Compound	Space group	Case	Method	Remark	Result
In2AlAs3	I-4m2	-	r²SCAN + SOC	The undoped crystal's own electrons and holes change the coefficient by 10 μV/K or more up to 10¹⁸ per cm³ at 900 K, and the second set's often at heavier doping and lower temperature too. Those values hang on the gap, and on giving electrons and holes the same relaxation time. r2SCAN usually makes a gap too narrow. HSE06 gives these bands a gap of 1.03 eV	Seebeck coefficient α at 600 K without doping -483 μV K⁻¹; Seebeck coefficient α at 900 K without doping -315 μV K⁻¹
Cd3Te2S	P3m1	-	r²SCAN+rVV10	-	V/N 31.2 A^3/atom
Ir2B3 (10-11)	P6_3/mmc	outermost layer B, subsurface B and IrB	DFT (r2SCAN)	-	mean in-plane tensile surface stress 0.5 N/m
La4PtAg3	P4/mmm	-	DFT (r2SCAN)	-	plasma energy 4.40 eV; rms electron group velocity at E_F 4.76 ×10⁵ m/s; ρ_0 × λ 13.0 ×10⁻¹⁶ Ω m²; minimum plasma frequency 4.02 eV; maximum plasma energy ħω_p 4.57 eV; figure of merit ρλ along the optimal transport axis 11.9 ×10⁻¹⁶ Ω m²
Ni12InSn3	P4/mmm	-	DFT (r2SCAN)	-	V_zz(In) 0.21 ×10²¹ V/m²; asymmetry parameter η of the In EFG tensor 0.00; In quadrupolar coupling constant C_Q (absolute value) 3.87 MHz; highest In NQR frequency 0.646 MHz
NbPd4Au3	I4/mmm	-	DFT (r2SCAN)	-	C11 227 GPa; C12 160 GPa; C13 149 GPa; C33 216 GPa; C44 62.3 GPa; C66 81.7 GPa
RbMgPdF6	Imma	-	DFT (r2SCAN)	-	hull distance 43 meV per atom; E_coh per atom 3.96 eV/atom; crystal density 3.89 g/cm^3
Y3Au2Ag3	P-62m	[11-20] axis strained by +3%, remaining dimensions unchanged	DFT (r2SCAN)	-	DOS near E_F (about ±0.2 eV) 0.558 states/eV per atom; total energy per atom referenced to zero strain 7.317 meV per atom; axial stress under uniaxial loading (tensile positive) 3.368 GPa
Ca2Co	I4/mmm	-	DFT (r2SCAN)	-	Im ε_inter at ħω = 0.5 eV 4.0; Im ε_inter at ħω = 0.75 eV 28; Im ε_inter at ħω = 1 eV 41; Im ε_inter at ħω = 1.25 eV 30; Im ε_inter at ħω = 1.5 eV 19; Im ε_inter at ħω = 2 eV 13
Li4UO5	I4/m	-	DFT (r2SCAN)	-	C16 -24.2 GPa
K3ScCr2S6	C2/m	-	hybrid DFT (HSE06)	-	calculated minimum vertical gap between the valence and conduction bands 2.82 eV
CsCu3S2	P-3m1	at 300 kelvin	r²SCAN+rVV10	-	median phonon mean free path for heat conduction 9.1 nm; median heat-carrier speed 2.0 km/s; median heat-carrier lifetime 4.5 ps
CaLaAgSeS2 (201)	Pnma	-	DFT (r2SCAN)	-	surface energy σ 0.74 J m⁻²
RuO3	P6_322	-	hybrid DFT (HSE06)	-	calculated bandgap 0.00 eV
Sr2Pt7Ga12	P-6	-	DFT (r2SCAN)	-	V/N 17.5 A^3/atom
PtSnO4	Cmmm	-	DFT (r2SCAN)	-	hull distance 27 meV per atom; E_coh per atom 4.60 eV/atom; crystal density 9.09 g/cm^3; SOC-corrected formation energy -1.235 eV/atom
Cu2ZrAl	P4/mmm	-	r²SCAN, with independent particles	-	extinction coefficient k of the film at 365 nm 2.77; index of refraction of the film at 365 nm 2.58
VOF2	P2	-	r²SCAN+U shifted to the HSE06 gap	-	refractive index for 589 nm light polarised parallel to the c-axis 1.66; refractive index for 589 nm light polarised parallel to the b-axis 1.87; refractive index along the a axis at 589 nm 1.91
Sc3OsC4	Immm	-	DFT (r2SCAN)	-	density of states at the Fermi energy including spin-orbit interaction 0.32 per eV per atom; spin-orbit-corrected cohesive energy E_coh 6.83 eV/atom
Mn2V3O8	C2/m	-	r²SCAN+U	-	vibrational Helmholtz free energy at 50 K 68 meV per atom; vibrational Helmholtz free energy at 100 K 67 meV per atom; vibrational Helmholtz free energy at 200 K 59 meV per atom; vibrational Helmholtz free energy at 298 K 44 meV per atom; vibrational Helmholtz free energy at 600 K -37 meV per atom; vibrational Helmholtz free energy at 1000 K -200 meV per atom
Zr3AlN	Cmcm	-	DFT (r2SCAN)	-	bulk modulus 146 GPa
La3CBi	Cmmm	-	r²SCAN+rVV10	-	N_5d(E_F) of La in states/(eV·La atom) 0.88; N_4f(E_F) of La in states/(eV·La atom) 0.098; N_2p(E_F) of C in states/(eV·C atom) 0.12; N_6s(E_F) of Bi in states/(eV·Bi atom) 0.009; N_6p(E_F) of Bi in states/(eV·Bi atom) 0.15
perovskite CrPuO3	-	-	r²SCAN+U	-	total magnetic moment per atom 1.00 μB/atom
Pm-3m SrHg(100) on C2/m As2Te3(100)	-	-	r²SCAN+rVV10	-	shortest nearest-neighbour distance across the interface 3.00 Å
SrHgO2	R-3m	-	DFT (r2SCAN)	-	c_v at 298 K 0.267 J/g·K
Sr2Cu4Sn3Ge	P-4m2	-	DFT (r2SCAN)	-	electronic density of states at the Fermi level N(E_F) 0.39 per eV per atom
WRu2Zn	Fm-3m	-	revTPSS	-	calculated bandgap 0.00 eV
BiAlB2O6	C2/c	-	DFT (r2SCAN)	-	total magnetic moment per atom 0.00 μB/atom
C12H18MoS6	P-1	-	r²SCAN+rVV10	-	C–H nearest-neighbor distance 1.09 Å; distance between nearest carbon atoms 1.38 Å; C–S nearest-neighbor distance 1.71 Å; Mo–S nearest-neighbor distance 2.36 Å
Ir2NiGe4	-	thin film exposing the (001) face, roughly 11 angstroms thick, using the ordered phase's crystallographic axes, outermost iridium atoms replaced by ruthenium	DFT (r2SCAN)	-	DOS near E_F (about ±0.2 eV) 0.582 states/eV per atom
Pd2GaAl2	P-3m1	-	DFT (r2SCAN)	-	volume-normalized absorption cross section of a small nanosphere in water (400–700 nm) 20 μm²/μm³; volume-normalized absorption cross section of a small nanosphere in water (700–1350 nm) 6.7 μm²/μm³
TiAg2Au	Fmmm	-	WC	-	total magnetic moment per atom 0.19 μB/atom